| Formula | Space group | Case | Functional | Remark | Result |
|---|---|---|---|---|---|
| VP4 | C2/c | - | r2SCAN | - | ρ_calc 3.56 g cm⁻³ |
| Ti3GaN2 | P63/mmc | under 7.5 GPa | r²SCAN+SOC | - | computed band gap 0.0 eV |
| PbHf(AsO4)2 | C2/m | - | r2SCAN | - | electron density-of-states effective mass 0.75 m_0; Nc at 300 K 1.6e+19 cm⁻³; energy separation to the next conduction band 0.78 eV; effective mass of holes 1.8 m_0; valence band DOS mass 3.0 m_0; effective valence band density of states (300 K) 1.3e+20 cm⁻³ |
| KTl3Mo2O8 | P-3m1 | - | r2SCAN | - | electron density-of-states effective mass 2.5 m_0; Nc at 300 K 9.9e+19 cm⁻³; energy separation to the next conduction band 0.00 eV; effective mass of holes 1.0 m_0; valence band DOS mass 1.0 m_0; effective valence band density of states (300 K) 2.7e+19 cm⁻³ |
| Rb2Zn2AsP | P-6m2 | Cr-for-Zn substitution (Cr_Zn), on the 1c lattice site with fractional coordinates 1/3, 2/3, 0 | r²SCAN+rVV10 with HSE06 band edges | further charges may be stable | full width at half maximum of the emission band at 300 K for hole capture at charge -1 0.24 eV |
| Ga2TeS2 | Cc | S on the Ga site (S_Ga), Wyckoff site 4a, x = 0, y = 0.07, z = 0 | r²SCAN+rVV10 with HSE06 band edges | - | N_unpaired (q = +1) 0.00; N_unpaired (q = 0) 1; N_unpaired (q = -1) 0.00; N_unpaired (q = -2) 1; N_unpaired (q = -3) 0.00 |
| ScAgAu3 | Cm | - | r2SCAN | - | number of electrons in occupied 3d states per Sc atom 1.9; band center ε_3d − EF of occupied Sc states -2.68 eV; number of electrons in occupied 4d states per Ag atom 9.8; band center ε_4d − EF of occupied Ag states -4.98 eV; number of electrons in occupied 5d states per Au atom 9.7; band center ε_5d − EF of occupied Au states -4.74 eV |
| Pb2GeTeSe2 | P3m1 | - | r²SCAN+rVV10 with the gap of HSE06, with independent particles | - | film extinction coefficient at 193 nm 1.52; refractive index n of the film at 193 nm 1.05 |
| NaPtF6 | P312 | - | r2SCAN | - | energy above hull (E_hull) 0.0 meV/atom; energy of cohesion 3.37 eV atom⁻¹; ρ_calc 4.81 g cm⁻³; formation energy with SOC -1.911 eV atom⁻¹ |
| W (tungsten) | Pm-3n | (100) surface, terminated by half a layer of W over 3 W | r2SCAN | - | displacement of surface tungsten atoms away from the middle of the slab -0.20 Å |
| Ca3AlN3 | P21/c | at a temperature of 600 K | r2SCAN | - | lattice contribution to the thermal conductivity 2.1 W m⁻¹ K⁻¹; isotopically pure lattice thermal conductivity 2.1 W m⁻¹ K⁻¹; κ_lat (grain size 100 nm) 1.9 W m⁻¹ K⁻¹; phononic thermal diffusivity 0.79 mm²/s; volumetric specific heat at constant volume 2.66 MJ/(m³ K); heat-capacity-weighted anharmonic linewidth (% of frequency) 5.4 |
| Zr2Mo3Mn | R-3m | - | r2SCAN | - | 11 component of the elastic stiffness tensor in Voigt notation 286 GPa; 12 component of the elastic stiffness tensor in Voigt notation 157 GPa; 13 component of the elastic stiffness tensor in Voigt notation 104 GPa; 33 component of the elastic stiffness tensor in Voigt notation 234 GPa; 44 component of the elastic stiffness tensor in Voigt notation 59.7 GPa; 14 component of the elastic stiffness tensor in Voigt notation 4.7 GPa |
| PbS2 | Pnnm | - | r2SCAN | - | photon energy at which the absorption coefficient reaches 10 μm⁻¹ 1.411 eV; reflectance (589 nm) 26.76 %; refractive index at 589 nm 3.018; k (589 nm) 0.582; refractive index at 193 nm 1.619; k (193 nm) 1.542 |
| Mg3NpO6 | R-3 | - | r2SCAN | - | energy above hull (E_hull) 43 meV/atom; energy of cohesion 5.62 eV atom⁻¹; ρ_calc 5.67 g cm⁻³; formation energy with SOC -2.999 eV atom⁻¹ |
| BaSr5As4 | C2/m | - | r²SCAN+rVV10 | - | number of electrons in occupied 5p states per Ba atom 6.0; centroid of the occupied Ba 5p PDOS (E_VBM = 0) -14.01 eV; number of electrons in occupied 4s states per As atom 1.8; centroid of the occupied As 4s PDOS (E_VBM = 0) -9.95 eV; number of electrons in occupied 4p states per As atom 4.9; centroid of the occupied As 4p PDOS (E_VBM = 0) -1.94 eV |
| AlSb on amorphous SiO2 | - | - | r2SCAN | a learned potential made the glass | gate electrode EWF 4.287 eV; separated-electrode WF 4.457 eV; rigid work of separation 0.508 J/m^2 |
| VPd3 | Pm-3m | +0.75% uniaxial strain along [111] | r2SCAN | not the ground state | minimum optical phonon frequency ω_min at the Γ point (imaginary modes negative) 129.5 cm⁻¹ |
| TbMoB4 | Pbam | at 300 K | r2SCAN | - | phonon thermal conductivity in the a direction inside one 100 nm grain 11 W m⁻¹ K⁻¹; grain-interior phonon thermal conductivity parallel to b at 100 nm grain size 9.4 W m⁻¹ K⁻¹; c-axis lattice thermal conductivity of a single 100 nm grain 12 W m⁻¹ K⁻¹ |
| Mn2TiAl | P4/mmm | - | r2SCAN | - | distance between the nearest manganese and aluminum atoms 2.68 Å; distance between the nearest manganese and titanium atoms 2.68 Å |
| Ti4Be5Si3 | Amm2 | - | r2SCAN | the magnetic order is undecided | net spin moment 0.1 Bohr magnetons per atom |
| Sb4Te3Se3 | Cm | - | r²SCAN+rVV10 | - | shear modulus 20 GPa; modulus of elasticity 50 GPa |
| (103) HoCo2Si2 surface | I4/mmm | terminated by Co over Si | r2SCAN | - | vacuum work function 4.2 eV |
| CsLiThS3 | Cmcm | - | r²SCAN+rVV10 | - | cell volume per atom 28 A^3/atom |
| FePtSi2 | Pmn21 | double counting: fixed, bands: pbesol, kelvin: 600 | PBEsol+DMFT at 600 K with a fixed double counting, paramagnetic | - | DMFT gap in the paramagnetic phase 0.0 eV; mass enhancement m*/m from DFT+DMFT 1.50; γ per formula unit (DMFT) 4.0 mJ/(mol K²); largest long-time local moment (z component, paramagnetic DMFT) 0.30 μ_B; maximum instantaneous local moment along a single axis (DMFT) 1.66 μ_B |